Computed values

Calculations on rhombohedral CdZn3RhSc (R3m) with AM05 (remark: doubtful: the cell and its end members may not have kept one structure) yield a ScRhZn4–ScRhCd4 mixing energy (F-43m endmembers as reference) of 40.21 meV per atom.